First-principles data

With DFT-PBEsol, we obtain for ordered In0.2Al0.8P0.2Sb0.8 (I-4) a formation energy of -0.18 eV per atom.

With rVV10, we obtain for K1 P2 Pt2 (I4/mmm) a formation energy of -0.45 eV per atom.

With DFT (r2SCAN), we obtain for Ni3 Pd1 Se6 (R3) a formation energy of -0.30 eV per atom.

With DFT-PBEsol, we obtain for ordered In0.5Ga0.5VO4 (P-1) a formation energy of -2.10 eV per atom.

Calculations on Bi2 Ti7 (P-62m) with DFT (r2SCAN) yield a formation energy of -0.08 eV per atom.

With hybrid DFT (HSE06), we obtain for Ir2 Pd1 Pt2 V1 (Cm) (2 + 2 superlattice) a formation energy of -0.23 eV per atom.

With DFT (r2SCAN), we obtain for Ru1 Sn1 Zn1 (I4/mmm) a formation energy of -0.11 eV per atom.

Calculations on K2VP2S7 (C2/m) with r2SCAN+rVV10 yield a formation energy of -0.93 eV per atom.

With DFT (r2SCAN), we obtain for In3 Se1 Zr5 (P63/mcm) a formation energy of -0.67 eV per atom.

With DFT (r2SCAN), we obtain for Au1 Ta3 (P4/nmm) (no spin) a formation energy of -0.10 eV per atom.

Calculations on Nb1 Pd1 (C2/m) with DFT (LDA) (remark: doubtful: it includes the strain energy of another functional's geometry) yield a formation energy of -0.23 eV per atom.

Calculations on Ba4S3Te (Pmmm) with DFT (r2SCAN) yield a formation energy of -2.32 eV per atom.

Calculations on Ag1 Hf1 Ni1 (I4mm) with DFT-PBEsol yield a formation energy of -0.26 eV per atom.

Calculations on Co4 Ge6 In1 (I-42m) with DFT (r2SCAN) yield a formation energy of -0.02 eV per atom.

With DFT (r2SCAN), we obtain for a random alloy of Nb0.5Ta0.5C (Fm-3m) a formation energy of -0.67 eV per atom.

Calculations on Fe3Co (P21/m) with DFT (r2SCAN) yield a formation energy of -0.08 eV per atom.